DFT results

rhombohedral Au2InSn (space group R-3m) by OFR2 (remark: doubtful: it relaxed to a cell whose proportions differ from the given one's by over 8%) => unit-cell volume (hexagonal axes) 269.5 Å³, number of formula units Z 3
Zn2GaBi5 (space group Cm) by r2SCAN+rVV10 => volume of the conventional unit cell 437.6 Å³, number of formula units Z 2, volume per atom 27.35 Å³
tetragonal TiRuPtSi2 (space group I-4m2) by PET-OMat-S (machine-learned potential) => unit cell volume (10 atoms) 153.6 Å³
TiWSi (space group P-62m) by SevenNet-0 (machine-learned potential) => volume of the unit cell (Z = 3) 137.4 Å³
hexagonal Li3Sb (space group P63/mmc) by PBEsol+D3 => cell volume V (8 atoms) 149.1 Å³, volume per atom 18.63 Å³
monoclinic TaMo2S4 (space group C2/m) by MS-PBEl => unit-cell volume 232.4 Å³, number of formula units Z 2
rhombohedral HNiOCl (space group R3m) by SevenNet-l3i5 (machine-learned potential) => unit cell volume (hexagonal axes) 158.7 Å³, number of atoms in the cell 12
monoclinic TiWB (space group C2/m) by r2SCAN => unit cell volume 146.5 Å³, number of atoms in the cell 12
tetragonal ZrNbMo2Cr4C4 (space group I4mm) by r2SCAN+rVV10 => cell volume 274.5 Å³, number of formula units Z 2
cubic Al27AsP26 (space group F-43m) by B3LYP => conventional cell volume 4555 Å³, number of atoms in the cell 216
monoclinic Cu3O4 (space group C2/m) by r2SCAN+U+rVV10 => volume of the conventional unit cell (Z = 2) 142.8 Å³, volume per atom 10.20 Å³
orthorhombic KVO3 (space group Pbcm) by r2SCAN => unit cell volume (Z = 4) 313.2 Å³
orthorhombic Sr2Fe4P3Br3 (space group Amm2) by PBEsol => unit cell volume 501.8 Å³, number of formula units Z 2
tetragonal La6Zn4AlGa (space group I4/mmm) by r2SCAN+SOC => cell volume 641.7 Å³, number of atoms in the cell 24
monoclinic La3Ni4Ga2 (space group C2/m) by r2SCAN+rVV10 => unit cell volume 346.7 Å³, number of atoms in the cell 18
Ba3B19O7 (space group Pmn21) by r2SCAN => volume of the unit cell (Z = 4) 1161 Å³, volume per atom 10.01 Å³
K5BaNb6O18 (space group P4/mmm) by r2SCAN => cell volume 390.0 Å³, number of atoms in the cell 30
Sc2AlInN4 (space group P2/m) by PET-MAD-S 1.6 (machine-learned potential) => cell volume V (8 atoms) 87.10 Å³
Mo4InB2P (space group P-6m2) by MACE-MPA-0 (machine-learned potential) => volume of the unit cell (8 atoms) 111.0 Å³
orthorhombic Sr2AgGa (space group Amm2) by BEEF-vdW (remark: doubtful: it relaxed to a cell whose proportions differ from the given one's by over 8%) => unit-cell volume (8 atoms) 262.1 Å³
CaMn2F6 (space group C2/c) by r2SCAN => conventional cell volume (Z = 4) 435.2 Å³
Y3Ga3Cr2O12 (space group Ia-3d) by r2SCAN+U => cell volume V (Z = 8) 1854 Å³, volume per atom 11.59 Å³
BaRuIrO6 (space group P312) by r2SCAN => volume of the unit cell 135.3 Å³, number of formula units Z 1
GdIr6B3 (space group P-6) by r2SCAN => unit cell volume (Z = 1) 133.8 Å³
2H-GaP by BLYP+D3 => volume of the conventional unit cell 86.10 Å³, number of formula units Z 2
monoclinic Ca2MnCrO6 (space group P21/c) by r2SCAN => volume of the conventional unit cell (Z = 2) 206.6 Å³
monoclinic AsSe2 (space group C2) by r2SCAN+rVV10 => unit cell volume (12 atoms) 320.8 Å³
orthorhombic Ba3MgO4 (space group Cmmm) by rigid-ion Morse (force field) => volume of the conventional unit cell 290.2 Å³, number of formula units Z 2, volume per atom 18.14 Å³
orthorhombic ThVB4 (space group Cmmm) by SevenNet-0 (machine-learned potential) => unit cell volume 262.6 Å³, number of atoms in the cell 24
orthorhombic Co2HfGe2 (space group Fmmm) by HSE06 => cell volume (Z = 4) 281.6 Å³
cubic NiSb2 (space group Pa-3) by PBEsol => unit cell volume 240.1 Å³, number of atoms in the cell 12
monoclinic Ta5Co (space group C2/m) by MACE-MPA-0 (machine-learned potential) => volume of the unit cell (12 atoms) 202.9 Å³, volume per atom 16.91 Å³